Computed values

C14H16FN5O3 (#2) was studied in r²SCAN+rVV10, where its unit cell volume (Z = 2) equals 672.4 Å³. Within r2SCAN meta-GGA, CaSc2O4 (Pnma) is found to have a unit cell volume (Z = 4) of 328.2 Å³ and a volume per atom of 11.72 Å³. Within r²SCAN+U, KMo2(PO4)3 (#5) is found to have a cell volume (Z = 4) of 1001 Å³. Mo3PtS4Te4 (#160) was studied in MACE-MPA-0 (machine-learned potential), where its unit cell volume (hexagonal axes) equals 819.9 Å³ and its number of atoms in the cell equals 36.